Computed values

According to DFT (PBEsol), hexagonal Ti4AgC2Sb in #187 has a formation enthalpy of -0.64 eV/atom. At the vdW-DF3-opt2 level, orthorhombic EuF3 in #62 shows a formation enthalpy of -3.82 eV/atom. Measurements on EuF3 (Pnma) find a formation enthalpy of -1636 kJ/mol (298 K). According to DFT (r2SCAN), tetragonal VPt9Al2 in #123 has a formation enthalpy of -0.67 eV/atom. According to r2SCAN+rVV10, triclinic C18H26Mo4N6O14 in #2 has a formation enthalpy of -0.62 eV/atom. According to DFT (r2SCAN), monoclinic BaAu9Zn3 in #12 has a formation enthalpy of -0.32 eV/atom. According to DFT (r2SCAN), C15 DyAl2 has a formation enthalpy of -0.59 eV/atom. At the TM level, tetragonal CsLiCdSe2 in #119 shows a formation enthalpy of -1.09 eV/atom. At the DFT (r2SCAN) level, rhombohedral Li2PuAu2Sb2 in #166 shows a formation enthalpy of -0.68 eV/atom. According to r2SCAN+rVV10, tetragonal Zn2AuGaTe4 in #121 has a formation enthalpy of -0.37 eV/atom. At the DFT (r2SCAN) level, Ce2Au2SiGe in P3m1 (1 + 1 superlattice) (remark: doubtful: it includes the strain energy of another functional's geometry) shows a formation enthalpy of -0.79 eV/atom. At the PET-OMAD-S (machine-learned potential) level, orthorhombic TiNbW2Al12 in #47 shows a formation enthalpy of -0.28 eV/atom. According to r2SCAN+rVV10, triclinic NpPuO6 in #2 has a formation enthalpy of -2.79 eV/atom. According to DFT (r2SCAN), tetragonal Be5Ge2Si3N10 in #82 has a formation enthalpy of -1.14 eV/atom. At the DFT (r2SCAN) level, rhombohedral Fe3Co2Ga3 in #160 shows a formation enthalpy of -0.07 eV/atom. According to DFT (r2SCAN), monoclinic LiBH2 in #8 has a formation enthalpy of -0.34 eV/atom. According to r2SCAN+rVV10, C21H15NS2 in P-1 has a formation enthalpy of 0.04 eV/atom. According to DFT (r2SCAN), tetragonal AgZn2In2 in #127 has a formation enthalpy of 0.07 eV/atom. According to LAK, tetragonal ZnTi in #129 (remark: doubtful: it includes the strain energy of another functional's geometry) has a formation enthalpy of -0.14 eV/atom. According to r2SCAN+rVV10, rhombohedral KPrSeS in #160 has a formation enthalpy of -2.08 eV/atom. At the r2SCAN+rVV10 level, a random mixed crystal of Ga0.5In0.5Se in #187 shows a formation enthalpy of -0.65 eV/atom. At the r2SCAN+U level, Rb2U3NbO12 in C2/m shows a formation enthalpy of -3.06 eV/atom. According to r2SCAN+rVV10, triclinic C15H9BrN6O8 in #2 has a formation enthalpy of -0.05 eV/atom. At the DFT (r2SCAN) level, rhombohedral Sc4Ni2RhZn in #166 shows a formation enthalpy of -0.59 eV/atom. At the DFT (r2SCAN) level, monoclinic TiNb2S4 in #12 shows a formation enthalpy of -1.41 eV/atom. According to r2SCAN+SOC, monoclinic Ag2CuGaF6 in #12 has a formation enthalpy of -1.88 eV/atom. At the DFT (r2SCAN) level, tetragonal Ca2Ag3GaGe4 in #115 shows a formation enthalpy of -0.27 eV/atom. According to DFT (r2SCAN), monoclinic Ta2Si3As in #11 has a formation enthalpy of -0.47 eV/atom. According to r2SCAN+rVV10, triclinic AuSe4S2Br2 in #2 has a formation enthalpy of -0.03 eV/atom. According to r2SCAN+rVV10, NaCa2IO6 in P21/c has a formation enthalpy of -2.05 eV/atom. At the DFT (r2SCAN) level, tetragonal Mn3Rh in #115 shows a formation enthalpy of -0.31 eV/atom. According to DFT (r2SCAN), Li2UHf2S6 in C2/m has a formation enthalpy of -1.73 eV/atom. At the DFT (PBEsol) level, BaSrLaNbO6 in Cm shows a formation enthalpy of -3.13 eV/atom.